DFT results

| compound | symmetry | theory | net moment [μB/atom] |
|---|---|---|---|
| RbKZrO3 | C2/m | r2SCAN+rVV10 | 0.0 |
| CsMgCuC4 | I-4m2 | r²SCAN | 0.0 |
| MgB12C2 | Pm | r²SCAN | 0.0 |
| Rb5IO6 | Cm | r²SCAN | 0.0 |
| CaB8O6 | R-3m | r²SCAN | 0.0 |
| MnNiSbSe | P3m1 | r2SCAN+rVV10 | 0.0 |
| NaHfI5 | P-1 | r²SCAN | 0.0 |
| La3Lu5O12 | Pm | r²SCAN | 0.0 |
| CrSbPo | Pca21 | r2SCAN+rVV10 | 1.0 |
| Cd4BeS5 | I-4 | HSE | 0.0 |
| NbRh5 | P-62m | GGA-PBE | 0.0 |
| Li3RhIn2 | P-3m1 | r²SCAN | 0.0 |